Calculated properties

Ti2CO (I41/amd, no. 141) was studied in r²SCAN, where its average Bader volume of Ti equals 8.2 Å^3, its average Bader volume of C equals 12.6 Å^3 and its average Bader volume of O equals 10.9 Å^3.
MgMn2(BO3)2 (R-3) was studied in r2SCAN+U, where its average Bader volume of Mg equals 4.7 Å^3, its average Bader volume of Mn equals 10.0 Å^3, its average Bader volume of B equals 1.5 Å^3 and its average Bader volume of O equals 13.3 Å^3.
Within r²SCAN, Ba5Ga4 (C2/m) is found to have an average Bader volume of Ba of 33.6 Å^3 and an average Bader volume of Ga of 37.2 Å^3.
Within r²SCAN, CaPdAl11 (C2/m) is found to have an average Bader volume of Ca of 14.1 Å^3, an average Bader volume of Pd of 28.0 Å^3 and an average Bader volume of Al of 16.5 Å^3.